{"compound": "CH10AlFN2O6P2", "space_group": "Cmcm", "system": "F vacancy (V_{F})", "method": "r²SCAN+rVV10 with HSE06 band edges", "remark": "further charges may be stable", "unpaired electron count at charge +1": 0.00, "unpaired electron count at charge 0": 1, "unpaired electron count at charge -1": 0.00}
{"compound": "rhombohedral LaOF", "space_group": "R-3m", "system": "F vacancy", "method": "r²SCAN with HSE06 band edges", "unpaired electron count at charge +1": 0.00, "unpaired electron count at charge 0": 1, "unpaired electron count at charge -1": 0.00}
{"compound": "TlCd(NO2)3", "space_group": "R3", "system": "interstitial Cd (Cd_{i})", "method": "r²SCAN with HSE06 band edges", "remark": "further charges may be stable", "unpaired electron count at charge +2": 0.00, "unpaired electron count at charge +1": 1, "unpaired electron count at charge 0": 0.00}
{"compound": "2H-SiC", "space_group": "P6_3mc", "system": "C vacancy (V_{C})", "method": "r²SCAN with HSE06 band edges", "unpaired electron count at charge +2": 0.00, "unpaired electron count at charge +1": 1, "unpaired electron count at charge 0": 0.00, "unpaired electron count at charge -1": 1, "unpaired electron count at charge -2": 0.00}
{"compound": "monoclinic Sr2SiO4", "system": "substitutional F on the O site (F_{O}), site multiplicity 4, Wyckoff letter e, coordinates 0.29 0.0 0.57", "method": "r²SCAN with HSE06 band edges", "unpaired electron count at charge +1": 0.00, "unpaired electron count at charge 0": 1, "unpaired electron count at charge -1": 0.00}
{"compound": "CdSc2Se4", "space_group": "Fd-3m", "system": "interstitial Se", "method": "r²SCAN+rVV10 with HSE06 band edges", "unpaired electron count at charge +1": 1, "unpaired electron count at charge 0": 0.00}
{"compound": "Ba2LaSbO6", "space_group": "R-3", "system": "La vacancy (V_{La})", "method": "r²SCAN with HSE06 band edges", "unpaired electron count at charge +3": 0.00, "unpaired electron count at charge +2": 1, "unpaired electron count at charge 0": 1, "unpaired electron count at charge -1": 0.00, "unpaired electron count at charge -3": 0.00}
{"compound": "Sr5P8", "space_group": "C2/m", "system": "P vacancy, site 4i at 0.45 0 0.34", "method": "r²SCAN+rVV10 with HSE06 band edges", "unpaired electron count at charge +1": 0.00, "unpaired electron count at charge 0": 1, "unpaired electron count at charge -1": 0.00}
{"compound": "Li5AlO4", "space_group": "Pbca", "system": "Mg on Al's site", "method": "r²SCAN with HSE06 band edges", "remark": "further charges may be stable", "unpaired electron count at charge 0": 1, "unpaired electron count at charge -1": 0.00}
{"compound": "BaSi2P2", "space_group": "P4_2mc", "system": "substitutional C on the P site (C_{P})", "method": "r²SCAN with HSE06 band edges", "unpaired electron count at charge 0": 1, "unpaired electron count at charge -1": 0.00}
{"compound": "Y3ScO6", "space_group": "Cmc2_1", "system": "O vacancy (V_{O}), Wyck. 8b, frac. coords. 0.16 0.01 0.27", "method": "r²SCAN with HSE06 band edges", "unpaired electron count at charge +2": 0.00, "unpaired electron count at charge +1": 1, "unpaired electron count at charge 0": 0.00, "unpaired electron count at charge -1": 1, "unpaired electron count at charge -2": 0.00}
{"compound": "Mg3Nb2O8", "space_group": "Cmce", "system": "substitutional W on the Nb site (W_{Nb})", "method": "r²SCAN with HSE06 band edges", "unpaired electron count at charge +1": 0.00, "unpaired electron count at charge 0": 1, "unpaired electron count at charge -1": 0.00, "unpaired electron count at charge -2": 1, "unpaired electron count at charge -3": 0.00}
{"compound": "AgGaSiSe4", "space_group": "I-4", "system": "substitutional P on the Si site (P_{Si})", "method": "r²SCAN+rVV10 with HSE06 band edges", "unpaired electron count at charge +1": 0.00, "unpaired electron count at charge 0": 1, "unpaired electron count at charge -1": 0.00}
{"compound": "IrSbAs", "space_group": "P2_1/c", "system": "Ir vacancy (V_{Ir})", "method": "r²SCAN with HSE06 band edges", "remark": "further charges may be stable", "unpaired electron count at charge 0": 1, "unpaired electron count at charge -2": 1}
{"compound": "BaSc2Si3O10", "space_group": "P2_1/m", "system": "Ba antisite on the Sc site (Ba_{Sc})", "method": "r²SCAN with HSE06 band edges", "remark": "further charges may be stable", "unpaired electron count at charge 0": 1, "unpaired electron count at charge -1": 0.00}
{"compound": "Y2MgSe4", "space_group": "Fd-3m", "system": "Se vacancy (V_{Se})", "method": "r²SCAN+rVV10 with HSE06 band edges", "remark": "further charges may be stable", "unpaired electron count at charge +2": 0.00, "unpaired electron count at charge +1": 1, "unpaired electron count at charge 0": 0.00}
{"compound": "rhombohedral AlF3", "system": "substitutional Ti on the Al site (Ti_{Al})", "method": "r²SCAN with HSE06 band edges", "unpaired electron count at charge +1": 0.00, "unpaired electron count at charge 0": 1, "unpaired electron count at charge -1": 2}
{"compound": "BaTe", "space_group": "P63/mmc", "system": "Te vacancy", "method": "r²SCAN+rVV10 with HSE06 band edges", "remark": "further charges may be stable", "unpaired electron count at charge +2": 0.00, "unpaired electron count at charge +1": 1, "unpaired electron count at charge 0": 0.00}
{"compound": "sinoite (Si2ON2)", "system": "substitutional Al on the Si site (Al_{Si})", "method": "r²SCAN with HSE06 band edges", "remark": "further charges may be stable", "unpaired electron count at charge 0": 1, "unpaired electron count at charge -1": 0.00}
{"compound": "SrZn2As2", "space_group": "P-3m1", "system": "Zn antisite on the As site (Zn_{As})", "method": "r²SCAN with HSE06 band edges", "unpaired electron count at charge +2": 1, "unpaired electron count at charge -2": 1}
{"compound": "GaAs", "system": "N interstitial (N_{i})", "method": "r²SCAN with HSE06 band edges", "unpaired electron count at charge +1": 0.00, "unpaired electron count at charge 0": 1, "unpaired electron count at charge -1": 0.00}
{"compound": "β-AgVO3", "space_group": "Cm", "system": "substitutional C on the O site (C_{O}), Wyck. 2a, frac. coords. 0.43 0 0.85", "method": "r²SCAN with HSE06 band edges", "unpaired electron count at charge +4": 0.00, "unpaired electron count at charge +3": 1, "unpaired electron count at charge +2": 0.00, "unpaired electron count at charge +1": 1, "unpaired electron count at charge 0": 0.00, "unpaired electron count at charge -1": 1}
{"compound": "Lu2Sn2O7", "space_group": "Fd-3m", "system": "interstitial Lu", "method": "r²SCAN with HSE06 band edges", "remark": "further charges may be stable", "unpaired electron count at charge +3": 0.00, "unpaired electron count at charge +2": 1}
{"compound": "CuGa2AsS2", "space_group": "I-4m2", "system": "S vacancy (V_{S})", "method": "r²SCAN with HSE06 band edges", "unpaired electron count at charge 0": 0.00, "unpaired electron count at charge -1": 1, "unpaired electron count at charge -2": 0.00}
{"compound": "HfO2", "space_group": "P4_2/nmc", "system": "Hf vacancy (V_{Hf})", "method": "r²SCAN with HSE06 band edges", "unpaired electron count at charge +2": 0.00, "unpaired electron count at charge +1": 1, "unpaired electron count at charge 0": 0.00, "unpaired electron count at charge -1": 1, "unpaired electron count at charge -2": 0.00, "unpaired electron count at charge -4": 0.00}
{"compound": "Li4UO5", "space_group": "I4/m", "system": "U vacancy (V_{U})", "method": "r²SCAN with HSE06 band edges", "unpaired electron count at charge -5": 1, "unpaired electron count at charge -6": 0.00}
{"compound": "CaAs2O6", "space_group": "P-31m", "system": "W on As's site", "method": "r²SCAN with HSE06 band edges", "remark": "further charges may be stable", "unpaired electron count at charge +1": 0.00, "unpaired electron count at charge 0": 1}
{"compound": "Cu6NbVTe8", "space_group": "P-42m", "system": "Te vacancy (Vac_{Te}), 4n site at (0.25, 0.25, 0.37)", "method": "r²SCAN+rVV10 with HSE06 band edges", "remark": "further charges may be stable", "unpaired electron count at charge +1": 1}
{"compound": "ζ-Nb2O5", "system": "substitutional Mo on the Nb site (Mo_{Nb})", "method": "r²SCAN with HSE06 band edges", "remark": "further charges may be stable", "unpaired electron count at charge +1": 0.00, "unpaired electron count at charge 0": 1, "unpaired electron count at charge -2": 3}
{"compound": "wurtzite ZnTe", "space_group": "P63mc", "system": "Co on Zn's site", "method": "r²SCAN+rVV10 with HSE06 band edges", "unpaired electron count at charge 0": 3, "unpaired electron count at charge -1": 2}
{"compound": "C19H9F6O3P", "space_group": "R-3c", "system": "H vacancy (V_{H}), site multiplicity 18, Wyckoff letter e, coordinates 0.41 0 0.25", "method": "r²SCAN+rVV10 with HSE06 band edges", "remark": "further charges may be stable", "unpaired electron count at charge 0": 1}
{"compound": "W2SeS3", "space_group": "Pm", "system": "Eu on W's site, site 1a at 0 0 0", "method": "r²SCAN+rVV10 with HSE06 band edges", "unpaired electron count at charge 0": 5, "unpaired electron count at charge -1": 6, "unpaired electron count at charge -2": 7, "unpaired electron count at charge -3": 8}